First-principles data

compound; symmetry; case; method; O vacancy formation energy under O-poor conditions with the Fermi level at mid-gap [eV]
LiTa5O13; Pmc21, orthorhombic; oxygen vacancy; the study of a defect (r2SCAN, against HSE06's band edges); -1.86